First-principles data

| Crystal | Space group | System | Functional | Remark | Result |
|---|---|---|---|---|---|
| Rh2TiAl | I4/mmm | (001) surface, ending in half a plane of TiAl over 2 Rh | DFT-r2SCAN | - | workfunction 3.58 eV |
| Sc4CSeS2 | P2/m | - | DFT-r2SCAN | - | electric field gradient V_zz at C -0.31 ×10²¹ V/m²; C-site field-gradient asymmetry parameter 0.23; electric field gradient V_zz at Se 3.78 ×10²¹ V/m²; Se-site field-gradient asymmetry parameter 0.72 |
| LaCoC | P2_1/c | - | DFT-r2SCAN | - | electric field gradient V_zz at La -5.95 ×10²¹ V/m²; La-site field-gradient asymmetry parameter 0.47; size of the La NMR quadrupolar coupling C_Q 29.6 MHz; highest nuclear quadrupole resonance frequency of lanthanum 6.21 MHz; electric field gradient V_zz at Co 8.56 ×10²¹ V/m²; Co-site field-gradient asymmetry parameter 0.12 |
| CdZn3Se3Te | Cm | - | PET-OMAD-S (machine-learned potential) | - | arithmetic mean of the Voigt and Reuss shear moduli 22.22 GPa; Young's modulus (Voigt–Reuss–Hill average) 58.61 GPa; largest normal-mode wavenumber at the simulation cell's Brillouin-zone center 202.7 cm-1; Hill-averaged Poisson ratio 0.319; longitudinal sound speed in the polycrystalline material 3.881 km/s; transverse sound velocity v_t of the polycrystalline aggregate 2.000 km/s |
| Mo3B2(100)/MgSiAs2(101) | - | - | r2SCAN+rVV10 | - | minimum interfacial distance 2.09 Å; interface dipole -0.50 eV |
| Ba3PtS2 | Immm | - | r2SCAN+rVV10 shifted to the HSE06 gap | - | refractive index at 589 nm for light polarized along a 2.80; n_b(589 nm) 2.94; n_c(589 nm) 2.79 |
| PdSeF6 | R-3 | - | DFT-r2SCAN | - | volume 14.0 Å^3/atom |
| KCu3P3O8F6 | C2/c | - | r2SCAN+U | - | E_above_hull 19 meV per atom; density 3.43 g/cc |
| K2Cr(CO3)(PO4) | P2_1/m | - | r2SCAN+U | - | density of states effective mass for electrons 6.0 m₀; effective density of states in the conduction band at room temperature 3.7e+20 per cm³; energy separation to the next conduction band of the same spin 0.44 eV; effective mass (holes) 7.4 m₀; m_h* (DOS) 7.2 m₀; effective density of states in the valence band at room temperature 4.9e+20 per cm³ |
| Ti2Cr4Ga3C3 | C2/c | - | DFT-r2SCAN | - | net magnetization 0.00 μ_B/atom |
| Zn3P2S8 | P-4n2 | N on S's site, site 8i at 0.02 0.75 0.86 | r2SCAN with HSE06 band edges | further charges may be stable | ZPL position for electron capture by a center of charge 0 2.55 eV; lattice reorganization energy λ (e⁻ capture, initial q = 0) 0.80 eV; average phonon energy for electron capture in charge state 0 36 meV; S (Huang–Rhys, lower bound) for e⁻ capture at q = 0 22.0; classical barrier for nonradiative electron capture in the 0 charge state 0.96 eV; photoluminescence peak energy for radiative recombination of a conduction-band electron with the defect in charge state 0 1.75 eV |
| orthorhombic BeSiN2 | - | vacant nitrogen site, under growth conditions most conducive to the defect, on the 4a site at (0.08, 0.62, 0.37) | r2SCAN with HSE06 band edges | - | formation energy in the -3 charge state with the Fermi level at the valence band maximum 20.82 eV |
| In(001)/YRh2(100), coincidence cell 2 | - | - | r2SCAN+rVV10 | - | interface separation energy 2.99 J m⁻²; minimum interfacial distance 2.60 Å; V_CPD 0.383 eV |
| Ga4NP3 | P3m1 | under uniaxial strain of -1% in the [1-100] direction | DFT (LDA) | - | E_strain 0.717 meV per atom; tension-positive uniaxial stress -1.337 GPa |
| ReY on amorphous ZrO2 | - | - | DFT-r2SCAN | a learned potential made the glass; this method failed a lab check: effective work function on HfO₂ | effective gate work function φ_m,eff 3.526 eV |
| Ag2MnGeS4 | I-42m | - | DFT-r2SCAN | - | Ge 4p electron count per atom (filled states) 2.1; S 3p electron count per atom (filled states) 4.8; normalized first moment of the occupied S 3p projected density of states about the VBM -3.22 eV |
| Y2Pt6Ge | P-3m1 | - | DFT-r2SCAN | - | calculated band gap with SOC 0.00 eV |
| Ti2NbSi2 | P4/mbm | - | DFT-r2SCAN | - | electronic DOS at the Fermi energy 0.45 per eV per atom |
| TbPtBi | F-43m | on the lattice of TbPtSb | BEEF-vdW | - | net magnetization 1.97 μ_B/atom |
| KMgAs | P4/nmm | (100) surface, atoms: as cut | r2SCAN+rVV10 | - | surface semilocal ionization energy 4.12 eV; surface semilocal EA 2.31 eV |
| CuAuAg4 | C2/m | - | PET-MAD-S 1.6 (machine-learned potential) | - | lowest Γ-point phonon frequency excluding acoustic modes (imaginary reported as negative) 65.86 cm-1 |
| BiHgOS | C2 | - | r2SCAN shifted to the HSE06 gap | - | calculated energy difference ΔE (absorption onset minus band gap) 0.05 eV; lowest photon energy with direct absorption coefficient α_dir ≥ 10 μm⁻¹ 3.06 eV; 589 nm absorption coefficient due to k-conserving transitions 0.00 per μm; ideal solar cell efficiency for a 0.5 μm thick absorber with direct absorption only 11.5 % |
| CaMgAg2Al2 | P-3m1 | - | DFT-r2SCAN | - | avg. Bader charge (Ca) 1.41 e; avg. Bader charge (Mg) 1.57 e; avg. Bader charge (Ag) -1.99 e; avg. Bader charge (Al) 0.49 e |
| (001) NpN surface | Fm-3m | slab thickness = 4.8 Å | HISS | doubtful: this k-mesh is coarse for a metal | workfunction 2.26 eV |